First-principles data

CuAuAl2S4 (I-4) was studied in PBEsol, where its bulk elastic modulus equals 88 GPa.

Within PBEsol, PbSi5 (Imm2, orthorhombic) is found to have a bulk elastic modulus of 76 GPa.